crystal; space group; theory; remark; result
lithium rhodium oxide (Li5RhO4); C2/m, No. 12; DFT (r2SCAN); other calculations of this phase find no net moment; magnetic moment per formula unit 2.0 μB
CuNi2P2O8; P21/c, No. 14; r2SCAN+U+rVV10; -; magnetic moment 3.00 μB/formula unit
Nd-Pt-Al compound NdPt3Al2; P6/mmm, No. 191; DFT (r2SCAN); 4f moments left out; magnetic moment 0.00 μB/formula unit
magnesium indium sulfide (MgIn2S4); I-4, No. 82; DFT-PBE; -; net magnetic moment 0.00 μB/formula unit
monoclinic hafnium oxide; P21/c, No. 14; r2SCAN0; -; total magnetic moment 0.00 μB/formula unit
Pt-Cr-Al compound Pt2CrAl; P4/mmm, No. 123; DFT (r2SCAN); -; net magnetisation 0.00 μB per formula unit
MgHfTaN3; P63mc; DFT (r2SCAN); -; net magnetisation 0.00 μB per formula unit
potassium strontium fluoride (K3SrF5); P21/c, No. 14; DFT (r2SCAN); -; magnetic moment per formula unit 0.00 μB
PbTi7(CO3)16; P-1; r2SCANh; -; net magnetic moment 0.00 μB per formula unit
Ta-Ru-Co compound Ta2RuCo; P4/mmm, No. 123; SCAN; -; total spin moment per formula unit 0.00 μB
Cu3AsTe4; I-42m, No. 121; DFT (r2SCAN); -; total magnetic moment per formula unit 0.00 μB
yttrium titanium silicide (YTiSi); I4/mmm, No. 139; DFT (r2SCAN); -; magnetic moment per formula unit 1.81 μB
thallium osmium oxide (Tl2OsO5); Pnma, No. 62; DFT (r2SCAN); -; total magnetic moment 0.00 μB per formula unit
NbBiSb2Te6; P-3m1, No. 164; r2SCAN+rVV10; the magnetic order is undecided; net magnetisation 1.56 μB per formula unit
Mn5NiSb5As4; P4/n; DFT-PBE; another spin order may be lower; total magnetic moment per formula unit 14.06 μB
yttrium zirconium sulfide (YZr2S3); Immm, No. 71; DFT (r2SCAN); -; magnetic moment 0.00 μB per formula unit
MnN2Se2; P-3m1; vdW-DF2; another spin order may be lower; total magnetic moment 2.8 μB/formula unit
Y-Pt-Ga compound YPtGa; Pnma, No. 62; DFT-PBE; -; total spin moment 0.00 μB/formula unit
Ca-Ru compound CaRu2; P63/mmc, No. 194; DFT (r2SCAN); -; magnetic moment 0.97 μB/formula unit
zinc-blende NiO; F-43m; DFT-PBE; another spin order may be lower; magnetic moment 1.82 μB/formula unit
vanadium iron germanide (V2Fe3Ge3); P-31m, No. 162; DFT (r2SCAN); -; net moment 8.35 μB/formula unit
K2Ba2Te3; P213; r2SCAN+rVV10; -; magnetic moment 0.00 μB per formula unit
BaBH4I; R3m, No. 160; DFT (r2SCAN); -; net moment per formula unit 0.00 μB
strontium platinum oxide (Sr3PtO6); R-3, No. 148; DFT (r2SCAN); -; net moment 2.0 μB/formula unit
Mg2Hf2ZrH10; R-3m; DFT (r2SCAN); -; magnetic moment 0.00 μB/formula unit
Cu2Be2O5; Pmna; DFT (r2SCAN); -; total magnetic moment per formula unit 0.00 μB
tristrontium aluminate (Sr3Al2O6); R-3, No. 148; DFT (r2SCAN); -; total magnetic moment 0.00 μB/formula unit
gadolinium manganese germanide (GdMn2Ge2); I4/mmm, No. 139; DFT (r2SCAN); -; magnetic moment 0.00 μB per formula unit
praseodymium nickel hydride (PrNiH2); Cmcm, No. 63; DFT (r2SCAN); "4f moments left out; the magnetic order is undecided"; net magnetic moment 0.00 μB/formula unit
SnTa4Hf2Sc4C8; P2/m, No. 10; DFT (r2SCAN); -; total spin moment 0.99 μB per formula unit
lithium manganese iridium antimonide (LiMnIrSb); F-43m, No. 216; DFT (r2SCAN); -; total spin moment per formula unit 4.0 μB
silver copper rhodium oxide (Ag3CuRh2O6); C2/m, No. 12; r2SCAN+U; -; magnetic moment 2.00 μB/formula unit